crystal & symmetry & case & theory & result & expt. \\
\hline
V2O5 & P21/m & - & r2SCAN+rVV10, harmonic & edge wavenumber ratio ν$_{high}$/ν$_{low}$ for the first gap in the r2SCAN lattice vibration spectrum (1 in the absence of a gap) 1.08; r2SCAN ZPE 78.8 meV atom⁻¹; vibrational entropy S$_{vib}$ at 298 K (r2SCAN) 120.4 J/(mol K) & V2O5 (orthorhombic, Pmmn): standard entropy = 131 J/(mol K) (298 K) \\
RhIrCuSn & No. 216 & element: Sn & r2SCAN, harmonic & edge wavenumber ratio ν$_{high}$/ν$_{low}$ for the first gap in the r2SCAN lattice vibration spectrum (1 in the absence of a gap) 1; r2SCAN ZPE 27.8 meV atom⁻¹; vibrational entropy S$_{vib}$ at 298 K (r2SCAN) 142.4 J/(mol K); average vibrational frequency of Sn (r2SCAN) 168 cm^-1; average force constant of the Sn atoms from the r2SCAN meta-GGA 220 N/m; RMS displacement of Sn along one axis at 0 K (r2SCAN) 0.0322 Å & - \\